Task: estimate the r2SCAN meta-GGA result for CrRhAs2 in Pmn21, orthorhombic.
Answer: resistivity times mean free path along worst axis 27.5 ×10⁻¹⁶ Ω m² and spin polarisation of current -12 %

Q: What does r2SCAN meta-GGA give for Mn2Zn6Al in Fmmm, orthorhombic?
A: The resistivity times mean free path along worst axis is 14.9 ×10⁻¹⁶ Ω m².

Task: estimate the r2SCAN meta-GGA result for Sc2Mg3In in Fmmm.
Answer: resistivity times mean free path along worst axis 24.0 ×10⁻¹⁶ Ω m² and spin polarisation of current -16 %

Task: estimate the r2SCAN meta-GGA result for HfNiGe2 in P4/nmm, tetragonal.
Answer: resistivity times mean free path along worst axis 22.7 ×10⁻¹⁶ Ω m²

Task: estimate the r2SCAN+rVV10 result for Nb2PdTe5 in C2/m.
Answer: resistivity times mean free path along worst axis 119 ×10⁻¹⁶ Ω m²

Task: estimate the r2SCAN+rVV10 result for BaAuSb3 in P21/m.
Answer: resistivity times mean free path along worst axis 123 ×10⁻¹⁶ Ω m²

Task: estimate the r2SCAN meta-GGA result for V6MoRu5 in Cmmm, orthorhombic.
Answer: resistivity times mean free path along worst axis 9.20 ×10⁻¹⁶ Ω m² and spin polarisation of current 21 %

Task: estimate the r2SCAN meta-GGA result for SrAu5In2 in Immm, orthorhombic.
Answer: resistivity times mean free path along worst axis 18.3 ×10⁻¹⁶ Ω m²

Task: estimate the r2SCAN meta-GGA result for CuMnCrSe4 in Imma, orthorhombic.
Answer: resistivity times mean free path along worst axis 51.6 ×10⁻¹⁶ Ω m² and spin polarisation of current 84 %

Task: estimate the r2SCAN meta-GGA result for ErZn12 in I4/mmm, tetragonal.
Answer: resistivity times mean free path along worst axis 20.0 ×10⁻¹⁶ Ω m²

Task: estimate the r2SCAN meta-GGA result for Sc2Rh2Zn15 in R-3m.
Answer: resistivity times mean free path along worst axis 25.3 ×10⁻¹⁶ Ω m²

Q: What does r2SCAN meta-GGA give for La3Rh9GeB2 in P-3m1?
A: The resistivity times mean free path along worst axis is 21.6 ×10⁻¹⁶ Ω m².

Q: What does r2SCAN meta-GGA give for Hf2Mn4Ga3C3 in C2/c, monoclinic?
A: The resistivity times mean free path along worst axis is 32.4 ×10⁻¹⁶ Ω m² and the spin polarisation of current is 1 %.

Q: What does r2SCAN meta-GGA give for Ca2Pd3Al9 in Cmcm?
A: The resistivity times mean free path along worst axis is 68.4 ×10⁻¹⁶ Ω m².

Q: What does r2SCAN meta-GGA give for Ru6PdP4 in P-6m2?
A: The resistivity times mean free path along worst axis is 25.8 ×10⁻¹⁶ Ω m².

Q: What does r2SCAN meta-GGA give for SrCaRu2Si2 in P4mm, tetragonal?
A: The resistivity times mean free path along worst axis is 79.4 ×10⁻¹⁶ Ω m².

Task: estimate the r2SCAN meta-GGA result for HfRuGa5 in P4/mmm, tetragonal.
Answer: resistivity times mean free path along worst axis 17.2 ×10⁻¹⁶ Ω m²

Task: estimate the r2SCAN meta-GGA result for NbNiGe in I4/mmm, tetragonal.
Answer: resistivity times mean free path along worst axis 33.1 ×10⁻¹⁶ Ω m²

Q: What does r2SCAN+rVV10 give for Rb2RhBr2Cl4 in I4/mmm, tetragonal?
A: The resistivity times mean free path along worst axis is 65.6 ×10⁻¹⁶ Ω m² and the spin polarisation of current is -100 %.

Task: estimate the r2SCAN meta-GGA result for Ba5AgIn4 in P4/mmm, tetragonal.
Answer: resistivity times mean free path along worst axis 38.0 ×10⁻¹⁶ Ω m²

Task: estimate the r2SCAN meta-GGA result for ordered RhSn0.25Ge0.75 in Pm, monoclinic.
Answer: resistivity times mean free path along worst axis 31.7 ×10⁻¹⁶ Ω m²

Q: What does r2SCAN meta-GGA give for Rh3Te2 in P21/m?
A: The resistivity times mean free path along worst axis is 76.2 ×10⁻¹⁶ Ω m².

Q: What does r2SCAN meta-GGA give for Ti3Ni4P4 in Pm, monoclinic?
A: The resistivity times mean free path along worst axis is 98.3 ×10⁻¹⁶ Ω m².

Q: What does r2SCAN meta-GGA give for ZnSc6Se3S2 in C2/m, monoclinic?
A: The resistivity times mean free path along worst axis is 30.4 ×10⁻¹⁶ Ω m².

Q: What does r2SCAN meta-GGA give for Rh3PtGa4 in I4/mmm?
A: The resistivity times mean free path along worst axis is 18.1 ×10⁻¹⁶ Ω m².

Q: What does r2SCAN meta-GGA give for Mg2Pd8Al in C2/m, monoclinic?
A: The resistivity times mean free path along worst axis is 26.0 ×10⁻¹⁶ Ω m².

Q: What does r2SCAN meta-GGA give for LaNiRhGa2 in P4/nmm, tetragonal?
A: The resistivity times mean free path along worst axis is 27.8 ×10⁻¹⁶ Ω m².

Task: estimate the r2SCAN meta-GGA result for RbAu2Tl2 in C2/m, monoclinic.
Answer: resistivity times mean free path along worst axis 35.8 ×10⁻¹⁶ Ω m²

Task: estimate the r2SCAN meta-GGA result for Ta2FeCoRh2Zn2 in P-4m2, tetragonal.
Answer: resistivity times mean free path along worst axis 17.3 ×10⁻¹⁶ Ω m² and spin polarisation of current -2 %

Q: What does r2SCAN meta-GGA give for TaNbPtAu in P4mm, tetragonal?
A: The resistivity times mean free path along worst axis is 24.2 ×10⁻¹⁶ Ω m².

Q: What does r2SCAN meta-GGA give for YSc2B6 in P6/mmm?
A: The resistivity times mean free path along worst axis is 13.3 ×10⁻¹⁶ Ω m².

Task: estimate the r2SCAN meta-GGA result for Ru2MnSi in P4/mmm, tetragonal.
Answer: resistivity times mean free path along worst axis 20.1 ×10⁻¹⁶ Ω m² and spin polarisation of current 80 %